Calculated properties

4H-silicon carbide, F–vacancy defect pair (FC–VSi) by hybrid DFT (HSE06) (remark: v_Si can rearrange into a lower defect) -> complex binding energy (Fermi energy at the valence band edge, positive if bound) 2.92 eV, complex binding energy (Fermi energy at mid-gap, positive if bound) 4.13 eV, complex binding energy (neutral pair from neutral constituents, positive if bound) 5.55 eV
BBeLiO₃ (P-1, No. 2) by hybrid DFT (HSE06) -> calculated minimum direct band gap 8.30 eV, calculated band gap including spin-orbit coupling 8.15 eV
Cs2Li3I5 (C2/m), at 8 GPa by DFT (r2SCAN) -> volume 29.1 Å3/atom
cubic GaP(110)/γ-Sr₂GeSe₄(100) junction by r2SCAN+rVV10 -> separation work 0.51 J m-2, shortest nearest-neighbour distance across the interface 2.51 Å, interface dipole potential 1.61 eV